Computed values

Crystal; Symmetry; Case; Method; Remark; Result
monoclinic Li5TaO5; C2/m, no. 12; fluorine incorporated on the oxygen sublattice, 4i Wyckoff site with reduced coordinates (0.16, 0, 0.82); r2SCAN with HSE06 band edges; further charges may be stable; free-to-bound emission linewidth at 300 K (hole capture in charge state 0) 0.74 eV
triclinic La4Zr3O12; P1, no. 1; oxygen monovacancy, Wyck. 1a, frac. coords. 0.66 0.49 0.18; r2SCAN with HSE06 band edges; -; free-to-bound emission linewidth at 300 K (hole capture in charge state +1) 0.62 eV
rhombohedral BiAlO3; R3c; N on O's site; r2SCAN with HSE06 band edges; -; luminescence band width at 300 K for capture of an electron by the defect with charge 0 0.57 eV
K-phase YSiO2N; C2/c, no. 15; silicon monovacancy, at (0.22, 0.46, 0.12), Wyckoff 8f; r2SCAN with HSE06 band edges; "further charges may be stable; By its imaginary polar vibration the perfect crystal would distort at 0 K, and these numbers are for the undistorted form"; luminescence band width at 300 K for capture of an electron by the defect with charge -1 0.91 eV
Ba2Ge2Te5; Pna21; O on Te's site, site 4a at 0.06 0.68 0.95; r2SCAN+rVV10 with HSE06 band edges; -; free-to-bound emission linewidth at 300 K (hole capture in charge state -2) 0.37 eV
rhombohedral AgBiSe2; R-3m; V on Bi's site; r2SCAN with HSE06 band edges; -; free-to-bound emission linewidth at 300 K (hole capture in charge state -1) 0.21 eV
orthorhombic Rb2MoO2F4; Ama2, no. 40; fluorine self-interstitial; r2SCAN with HSE06 band edges; -; free-to-bound emission linewidth at 300 K (hole capture in charge state -1) 0.75 eV
Cu3PS4; Pmn21; Mg on Cu's site, site 2a at 0 0.15 0; r2SCAN with HSE06 band edges; -; free-to-bound emission linewidth at 300 K (hole capture in charge state -1) 0.38 eV
orthorhombic Ba2BiInS5; Cmc21, no. 36; bismuth-on-barium antisite defect, Wyck. 4a, frac. coords. 0 0.11 0; r2SCAN+rVV10 with HSE06 band edges; -; free-to-bound emission linewidth at 300 K (hole capture in charge state 0) 0.36 eV
titanite-type CaAlSiO4F; -; calcium monovacancy; r2SCAN with HSE06 band edges; -; luminescence band width at 300 K for capture of an electron by the defect with charge -1 0.83 eV
monoclinic Mg2HfO4; C2/m, no. 12; dysprosium incorporated on the magnesium sublattice; r2SCAN with HSE06 band edges; further charges may be stable; free-to-bound emission linewidth at 300 K (hole capture in charge state 0) 0.73 eV
tetragonal GeS2; I-42d, no. 122; phosphorus incorporated on the sulfur sublattice; r2SCAN with HSE06 band edges; -; free-to-bound emission linewidth at 300 K (hole capture in charge state -1) 0.34 eV
monoclinic Ca2Sb2S5; P21/c, no. 14; sulfur-on-antimony antisite defect, site multiplicity 4, Wyckoff letter e, coordinates 0.38 0.66 0.95; r2SCAN+rVV10 with HSE06 band edges; -; luminescence band width at 300 K for capture of an electron by the defect with charge 0 0.42 eV
orthorhombic Mg3SeS2; Immm, no. 71; magnesium self-interstitial; r2SCAN with HSE06 band edges; further charges may be stable; free-to-bound emission linewidth at 300 K (hole capture in charge state +1) 0.51 eV
rhombohedral Ti3W(PO4)6; R3, no. 146; fluorine incorporated on the oxygen sublattice, site multiplicity 9, Wyckoff letter b, coordinates 0.02, 0.82, 0.05; r2SCAN with HSE06 band edges; further charges may be stable; free-to-bound emission linewidth at 300 K (hole capture in charge state 0) 0.72 eV
cubic ordered In0.75Al0.25As; P-43m, no. 215; arsenic-on-indium antisite defect; r2SCAN+rVV10 with HSE06 band edges; -; luminescence band width at 300 K for capture of an electron by the defect with charge +2 0.23 eV
orthorhombic BaAl4S7; Pmn21, no. 31; potassium incorporated on the barium sublattice; r2SCAN with HSE06 band edges; -; luminescence band width at 300 K for capture of an electron by the defect with charge 0 0.46 eV
orthorhombic Li4GeO4; Cmcm, no. 63; carbon incorporated on the oxygen sublattice, Wyckoff site 8g, x = 0.2, y = 0.54, z = 0.25; r2SCAN with HSE06 band edges; further charges may be stable; luminescence band width at 300 K for capture of an electron by the defect with charge +2 0.85 eV
rhombohedral Sc2(CN2)3; R-3c, no. 167; sulfur incorporated on the nitrogen sublattice; r2SCAN with HSE06 band edges; -; free-to-bound emission linewidth at 300 K (hole capture in charge state -1) 0.76 eV
rhombohedral BaTiO3; -; fluorine incorporated on the oxygen sublattice; HSE; further charges may be stable; free-to-bound emission linewidth at 300 K (hole capture in charge state 0) 0.72 eV
orthorhombic CaGa2S4; Fddd, no. 70; nitrogen incorporated on the sulfur sublattice, site multiplicity 32, Wyckoff letter h, frac. coords 0.0 0.34 0.5; r2SCAN with HSE06 band edges; -; luminescence band width at 300 K for capture of an electron by the defect with charge 0 0.56 eV
4H-SiC; -; cobalt incorporated on the carbon sublattice, Wyck. 2a, frac. coords. 0 0 0.19; HSE; -; free-to-bound emission linewidth at 300 K (hole capture in charge state 0) 0.48 eV
alpha-GaN; -; gallium-on-nitrogen antisite defect; r2SCAN with HSE06 band edges; further charges may be stable; luminescence band width at 300 K for capture of an electron by the defect with charge +2 0.58 eV
orthorhombic ZnInAlO4; Cmcm, no. 63; lithium incorporated on the zinc sublattice; r2SCAN with HSE06 band edges; further charges may be stable; luminescence band width at 300 K for capture of an electron by the defect with charge 0 0.67 eV